First-principles data

Task: estimate the HSE06 hybrid DFT result for BeZnPbSiAs₄ (I4̄, #82).
Answer: calculated smallest direct gap 1.019 eV

Task: estimate the r2SCAN+U result for LiCu₂MnCl₆ (C2/c, #15).
Answer: spin polarisation of current 100 %